Computed values

Crystal, Space group, Case, Theory, Remark, Result
Ca2HfZrO6, P2_1/c, -, DFT-HSE06, -, electronic permittivity 3.93; refractive index 1.98; birefringence 0.015; reflectance below the gap 0.109; electronic polarisability 15.1 Å³ per formula unit
Mg3Zn4S7, Cm, "neutral Zn-site vacancy (V_Zn) (site 3 of 4), vs. pure elements, 42 atoms/cell", BLYP, doubtful: it includes the strain energy of another functional's geometry, formation energy 4.24 eV
ZrV2Al2, P4/mbm, -, MACE-MPA-0 (machine-learned potential), -, elastic constant C44 75.97 GPa; Poisson's ratio (Hill average) 0.351; longitudinal speed of sound in a polycrystal 6.092 km/s; transverse speed of sound in a polycrystal 2.915 km/s; elastic Debye temperature 383.8 K
Fe3Rh4Cd, Im-3m, -, DFT-r2SCAN, -, net magnetic moment 1.68 μB per atom
SnVS4, P-3m1, -, rVV10, -, volume 20.9 Å³ per atom
KTl2MoF6, Fm-3m, -, r2SCAN+U, -, nearest neighbours (Mo–F) 2.05 Å; nearest neighbours (K–F) 2.47 Å; nearest neighbours (Tl–F) 3.21 Å
Nb4Co4Si7, I4/mmm, "(101) surface, ending in NbSi2 (out of NbSi3) over 2 Co", DFT-r2SCAN, -, work function 4.60 eV
K2BaS12O12, P2/c, -, DFT-r2SCAN, -, "electrons per atom (filled shells, O 2p) 4.9; band centre from the valence band top (filled shells, O 2p) -3.55 eV"
Ca4Rh2Zn3, C2/m, -, DFT-r2SCAN, -, states at the Fermi level per eV per atom of its element (Ca 3d) 0.42; states at the Fermi level per eV per atom of its element (Rh 4d) 0.33; states at the Fermi level per eV per atom of its element (Zn 3d) 0.010
PbFe2(P2O7)2, P-1, -, r2SCAN+U, -, electron mass (at 7° from [1−10]) 5.2 m_e; electron mass (at 16° from [110]) 24 m_e
Y2Cu4Ga3Ge, P-4m2, -, DFT-r2SCAN, -, formation energy -0.47 eV per atom
LaMg8Ag4, I4/mmm, -, DFT-r2SCAN, -, interband ε2 (3 eV) 8.5; interband ε2 (5 eV) 2.8
KMgSb, P4/nmm, conduction-band electrons, HSE06+SOC, -, "highest power factor over relaxation time (with a coefficient of at least 100 microvolt per K, 300 K) 3.5 ×10¹⁰ W/(m K² s); highest power factor over relaxation time (with a coefficient of at least 100 microvolt per K, 600 K) 20 ×10¹⁰ W/(m K² s)"
Ca2CrO3I, P4/nmm, -, HSE06+D3(BJ), -, net magnetic moment 0.43 μB per atom
Sc2InIrO8, Cmmm, -, DFT-r2SCAN, "may be too low, without LO-TO splitting", highest phonon frequency 784 cm-1
Y6TeO12, R-3, T/K = 300, DFT-r2SCAN, -, cubic forces at classical thermal displacements percent of harmonic 14; four phonon percent of heat carrying phonons scattering 6; tunnelling percent of conductivity 7